At the DFT (LDA) level, FePt2Rh (I-4m2) shows an element-resolved orbital moment for the most magnetic element of 0.065 μ_B.